Within r²SCAN, the 237Np Mössbauer resonance in NaCl-type neptunium phosphide is found to have a δ$_{IS}$ (Np, rel. to NpAl$_2$) of 12 mm/s.
The 237Np Mössbauer resonance in CoNpF$_6$ [R$\bar{3}$m] was studied in r²SCAN, where its δ$_{IS}$ (Np, rel. to NpAl$_2$) equals -4 mm/s.